First-principles data

At the r2SCAN level, the Al 2p core level of CuPt-ordered GaAlAs2 (R3m) (reference: aluminium, in space group 225) shows a binding energy from the valence band top of 72.81 eV, a binding energy shift of 0.11 eV, an initial state part of the shift of -0.50 eV and a screening part of the shift of 0.61 eV.

At the HSE06 level, the Ti 2p3/2 level in strontium titanium trioxide (SrTiO₃) (Imma) shows a binding energy from the valence band top of 455.48 eV.

At the r2SCAN+U level, the Y 3d5/2 level in perovskite YVO₃ (Pnma) shows a binding energy from the valence band top of 157.37 eV.

At the r2SCAN level, the Ru 3d core level of Ru2SeS3 (P21) (reference: ruthenium, in space group 194) shows a binding energy from the valence band top of 279.29 eV, a binding energy shift of -0.71 eV, an initial state part of the shift of -1.36 eV and a screening part of the shift of 0.66 eV.

At the r2SCAN level, the O 1s level in tetragonal barium dioxide (reference: IrO2, in space group 136) shows a binding energy from the valence band top of 530.57 eV, a binding energy shift of 0.57 eV, an initial state part of the shift of -1.43 eV and a screening part of the shift of 2.00 eV.

According to HSE06, the O 1s core level of LaNiIrO6 (P312) has a binding energy from the valence band top of 526.56 eV.

According to r2SCAN, the Ca 2p core level of calcite CaCO3 (R-3c) (reference: calcium, in space group 225) has a binding energy from the valence band top of 344.84 eV, a binding energy shift of -1.36 eV, an initial state part of the shift of -4.61 eV and a screening part of the shift of 3.25 eV.

According to r2SCAN, the Sr 3d level in α-strontium metagermanate (reference: strontium, in space group 225) has a binding energy from the valence band top of 130.95 eV, a binding energy shift of -3.25 eV, an initial state part of the shift of -5.39 eV and a screening part of the shift of 2.14 eV.

At the r2SCAN level, the C 1s core level of C6H11N9O10 (P21) (reference: graphite, in space group 194) shows a binding energy from the valence band top of 285.30 eV, a binding energy shift of 0.90 eV, an initial state part of the shift of -0.70 eV and a screening part of the shift of 1.60 eV.